Au3 Hf2 [I4/mmm] was studied in r²SCAN+rVV10, where its shear modulus equals 41 GPa and its Young's modulus equals 113 GPa.

SrBAsO5 (strontium boroarsenate) [P3121] was studied in DFT-r2SCAN, where its shear modulus equals 53.0 GPa, its Young's modulus equals 133 GPa, its Poisson ratio equals 0.26, its density equals 4.21 g/cm³, its hydrostatic bulk modulus equals 91.3 GPa and its universal anisotropy index equals 0.45.

Within DFT-r2SCAN, Ca1 Ga1 Ge1 Pd2 [P4/nmm] is found to have a shear modulus of 23.1 GPa, a Young's modulus of 64.3 GPa, a Poisson ratio of 0.39, a density of 7.01 g/cm³, a hydrostatic bulk modulus of 94.8 GPa and a universal anisotropy index of 0.97.

Hf3 S4 [Cmmm] was studied in DFT-r2SCAN, where its shear modulus equals 54 GPa and its Young's modulus equals 140 GPa.

Within DFT-r2SCAN, Nb6 O21 Sr7 [R-3] is found to have a shear modulus of 73 GPa and a Young's modulus of 188 GPa.

Ag1 Ga4 Mg5 [P4/mmm] was studied in DFT-r2SCAN, where its shear modulus equals 11.6 GPa, its Young's modulus equals 32.6 GPa, its Poisson ratio equals 0.40, its density equals 4.56 g/cm³, its hydrostatic bulk modulus equals 56.6 GPa and its universal anisotropy index equals 20.

Within DFT-r2SCAN, Gd1 Ge1 Zn1 [P63/mmc] is found to have a shear modulus of 60.4 GPa, a Young's modulus of 146 GPa, a Poisson ratio of 0.21, a density of 7.94 g/cm³, a hydrostatic bulk modulus of 80.7 GPa and a universal anisotropy index of 0.38.

Pd8 Zn1 [I4/mmm] was studied in DFT-r2SCAN, where its shear modulus equals 49.4 GPa, its Young's modulus equals 136 GPa, its Poisson ratio equals 0.37, its density equals 11.5 g/cm³, its hydrostatic bulk modulus equals 181 GPa and its universal anisotropy index equals 1.6.

Within r²SCAN+rVV10, Bi1 Cd2 I4 Sb1 [R3m] is found to have a shear modulus of 10 GPa and a Young's modulus of 25 GPa.

Pt6 Sb1 Y1 [P4/mmm] was studied in DFT-r2SCAN, where its shear modulus equals 52.4 GPa, its Young's modulus equals 144 GPa, its Poisson ratio equals 0.38, its density equals 17 g/cm³, its hydrostatic bulk modulus equals 198 GPa and its universal anisotropy index equals 0.73.

Within DFT-r2SCAN, Ni1 Ta1 Te2 [Pmna] is found to have a shear modulus of 16 GPa and a Young's modulus of 41 GPa.

Li1 Mn1 O4 V1 [Cmcm] was studied in r²SCAN+U, where its shear modulus equals 48.2 GPa, its Young's modulus equals 125 GPa, its Poisson ratio equals 0.29, its density equals 3.71 g/cm³, its hydrostatic bulk modulus equals 100 GPa and its universal anisotropy index equals 0.23.

As1 Ge1 Re3 W25 [P4mm] was studied in DFT-r2SCAN, where its shear modulus equals 147 GPa and its Young's modulus equals 371 GPa.

Ge3 Se1 Te2 [P-3m1] was studied in r²SCAN+rVV10, where its shear modulus equals 48.6 GPa, its Young's modulus equals 114 GPa, its Poisson ratio equals 0.18, its density equals 6.21 g/cm³, its hydrostatic bulk modulus equals 58.9 GPa and its universal anisotropy index equals 1.3.

NiCr2O4 (nickel chromite) [Imma] was studied in r²SCAN+U, where its shear modulus equals 65 GPa and its Young's modulus equals 175 GPa.

Within DFT-r2SCAN, C1 Co1 Gd1 [P42/mmc] is found to have a shear modulus of 55.1 GPa, a Young's modulus of 145 GPa, a Poisson ratio of 0.31, a density of 8.06 g/cm³, a hydrostatic bulk modulus of 128 GPa and a universal anisotropy index of 2.0.

Within DFT-r2SCAN, O6 Sr2 Ta1 Tm1 [P21/c] is found to have a shear modulus of 85.9 GPa, a Young's modulus of 218 GPa, a Poisson ratio of 0.27, a density of 7.47 g/cm³, a hydrostatic bulk modulus of 156 GPa and a universal anisotropy index of 0.09.